Computed values

Formula & Symmetry & Case & Method & Cleavage energy per unit area [meV/Å^2] & Isotropic surface stress f (tensile positive) [N/m] \\
\hline
SiNF(010) surface & Pmn2$_1$ & top layer F, then Si & r²SCAN+rVV10 & 28.5 & 0.4 \\